Computed values

Cd3S2Te (I-4m2) by GGA-PBEsol → unit cell volume (12 atoms) 332.3 Å³
YSc3(BO3)4 (R32) by r2SCAN+rVV10 → cell volume V (hexagonal axes) 642.6 Å³, number of atoms in the cell 60, volume per atom 10.71 Å³
Ca2Mo3O8 (R3m) by r²SCAN → cell volume (hexagonal axes, Z = 3) 482.4 Å³
In4PNSb2 (Amm2) by HISS → volume of the unit cell 421.8 Å³, number of formula units Z 2, volume per atom 26.36 Å³
RuCu (P4/mmm) by SevenNet-0 (machine-learned potential) → unit-cell volume 26.38 Å³, number of formula units Z 1
AlCrV2O6 (R3) by r2SCAN+U → unit cell volume (hexagonal axes, Z = 3) 288.9 Å³
NbSe2 (R-3m) by PBE+D3(BJ) → conventional cell volume (hexagonal axes, Z = 3) 191.8 Å³
Sc2AsBi (R-3m) by r²SCAN → unit-cell volume (hexagonal axes) 284.1 Å³, number of formula units Z 3